C₃H₄AgN₃ (Pna2₁) by r2SCAN and r2SCAN+rVV10 (remark: signs depend on the cell's orientation) => bare electronic contribution to r51 0.53 pm/V, bare electronic contribution to r13 0.43 pm/V, bare electronic contribution to r42 -0.30 pm/V, bare electronic contribution to r23 -0.24 pm/V, bare electronic contribution to r33 -0.11 pm/V
Co₂NaK₃Cl₈ (P-3m1) by r2SCAN+U+rVV10 => formation energy from the elements -1.68 eV/atom
In₈IrLa₂ (P4/mmm) by r2SCAN => linear strain along a (%) per 1% increase in volume 0.32, percent c-axis strain at 1% volumetric strain 0.36
NbCu₃TeSe₃ (R3m), 300 K by r2SCAN => 50% thermal conductivity accumulation frequency 35 cm-1, 90% thermal conductivity accumulation frequency 69 cm-1
La₂SiAs (Cmcm) by r2SCAN+rVV10 => mean net atomic charge of La from Bader analysis 1.48 e, mean net atomic charge of Si from Bader analysis -1.20 e, mean net atomic charge of As from Bader analysis -1.76 e
SnLa₃S₂ (Immm) by r2SCAN+rVV10 => main component Vzz of the EFG tensor at Sn 4.25 ×10²¹ V/m², η of the EFG at Sn 0.05, main component Vzz of the EFG tensor at S -0.83 ×10²¹ V/m², η of the EFG at S 0.46, magnitude of CQ(S) 1.40 MHz, S NQR frequency ν_NQR (highest line) 0.725 MHz
GeP₂Se₆ (R3), conduction-band electrons by r2SCAN + SOC (remark: The undoped crystal's own electrons and holes change the coefficient by 10 μV/K or more up to 10¹⁸ per cm³ at 600 K and up to 10¹⁹ at 900 K, and the second set's often at heavier doping and lower temperature too. Those values hang on the gap, and on giving electrons and holes the same relaxation time. r2SCAN usually makes a gap too narrow. HSE06 gives these bands a gap of 1.01 eV) => Seebeck coefficient at 600 K and a carrier concentration of 1e+18 cm⁻³ -399 uV/K, Seebeck coefficient at 600 K and a carrier concentration of 1e+19 cm⁻³ -241 uV/K, Seebeck coefficient at 600 K and a carrier concentration of 1e+20 cm⁻³ -140 uV/K, Seebeck coefficient at 600 K and a carrier concentration of 1e+21 cm⁻³ -91 uV/K
GaAu₉Ag₂ (P4/mmm) by r2SCAN => V/N 17.3 Å³ per atom
MgCu2-type erbium dialuminide by r2SCAN (remark: 4f levels left out) => theoretical bandgap 0.00 eV
Ir₃Zr₅ (P6₃/mcm) by r2SCAN => vibrational Helmholtz free energy at 50 K 23 meV per atom, vibrational Helmholtz free energy at 100 K 18 meV per atom, vibrational Helmholtz free energy at 200 K -6 meV per atom, vibrational Helmholtz free energy at 298 K -41 meV per atom, vibrational Helmholtz free energy at 600 K -193 meV per atom, vibrational Helmholtz free energy at 1000 K -454 meV per atom
NiCoNb₄ (P4/mcc) by r2SCAN => free-carrier plasma energy without interband screening 3.36 eV, ħω of the lowest plasmon 10.00 eV, localized surface plasmon resonance quality factor −ε1/ε2 at 633 nm 0.16, solar absorptance of an opaque sample 35 %, visible light transmittance of a 10 nm film 16 %, spectral extent of optical hyperbolicity 0.00 eV
Co₄SmB (P6/mmm) by r2SCAN => electron occupation of the 5d subshell per samarium atom 2.4, occupied Sm 5d band center relative to the Fermi level -2.88 eV, electron occupation of the 3d subshell per cobalt atom 7.8, occupied Co 3d band center relative to the Fermi level -2.42 eV, electron occupation of the 2p subshell per boron atom 2.7, occupied B 2p band center relative to the Fermi level -4.09 eV
molybdenum diphosphide(1 0 0) (Cmc2₁), 6.2 Å thick film by r2SCAN => mean density of states in a window of roughly ±0.2 eV centred on EF 0.728 states/eV per atom
IrLaSi(1 1 1) (P2₁3), terminated by 3 Si, with Ir beneath by r2SCAN => vacuum work function 4.52 eV
Ti3Cu (Pm-3n) by LDA => Poisson's ratio (Hill) 0.320, longitudinal acoustic velocity (polycrystalline average) 6.136 km/s, shear sound speed (polycrystalline) 3.155 km/s, Debye temperature from elastic wave velocities 432.3 K
La₃P₂S (P-3m1) by r2SCAN+rVV10 => lanthanum 5d density of states at the Fermi energy per eV per lanthanum atom 0.42, lanthanum 4f density of states at the Fermi energy per eV per lanthanum atom 0.065, phosphorus 3p density of states at the Fermi energy per eV per phosphorus atom 0.067, sulfur 3p density of states at the Fermi energy per eV per sulfur atom 0.040
RuNb₅ (C2/m) by PET-OMAD-S (machine-learned potential) => Debye temperature from elastic wave velocities 313.4 K
Sn₂ZrF₈ (C2/m) by r2SCAN+rVV10 shifted to the HSE06 gap => absorption threshold for vertical transitions at α = 1 μm⁻¹ 5.25 eV, theoretical absorption onset relative to the band gap 0.37 eV, absorption threshold for vertical transitions at α = 10 μm⁻¹ 5.30 eV, direct contribution to the absorption coefficient at 589 nm 0.00 per μm, photovoltaic efficiency limit of a 0.5 μm film from direct optical transitions 0.0 %
double perovskite RuLuSr₂O₆ by r2SCAN (remark: without scattering by spins) => lattice contribution to the thermal conductivity along a at 300 K (Boltzmann transport, r2SCAN functional) 3.32 W/m-K, component of the lattice thermal conductivity tensor along b at 300 K (DFT-r2SCAN, BTE) 3.24 W/m-K, c-axis lattice thermal conductivity at 300 K from the Boltzmann transport equation with r2SCAN 3.43 W/m-K, average lattice thermal conductivity κL at 300 K without isotope scattering (Boltzmann transport equation, r2SCAN) 3.38 W/m-K, largest principal value of the r2SCAN BTE lattice thermal conductivity tensor at 300 K 3.57 W/m-K
PdPu(0 0 1) (Pnma), PdPu-terminated, with PdPu beneath by r2SCAN => shift of the outer Pd atoms toward the vacuum, relative to the slab midplane -0.26 Å, shift of the outer Pu atoms toward the vacuum, relative to the slab midplane -0.06 Å
chalcopyrite Ga₀.₅Al₀.₅N, point defect V_N by HSE06 => (3+/2+) level relative to the valence band maximum 0.53 eV, (3+/2+) level's depth below the conduction band minimum 3.70 eV, (2+/1+) level relative to the valence band maximum 0.64 eV, (2+/1+) level's depth below the conduction band minimum 3.59 eV, (1+/0) level relative to the valence band maximum 3.54 eV, (1+/0) level's depth below the conduction band minimum 0.69 eV
Pt₂CaB (P6₂22) by r2SCAN => density of electronic states at εF 0.41 per eV per atom
Ca3AlP3 (Pnma), (001) surface, ending in half a plane of Ca over Ca by r2SCAN => depth of empty surface states below the conduction band minimum 0.24 eV, isotropic part of the surface stress tensor (positive for tension) -0.7 N/m
PdNbSi(0 1 0) (Pnma), 7.5 Å thick film by r2SCAN+D3(BJ)-ATM => specific surface energy 2.72 J m-2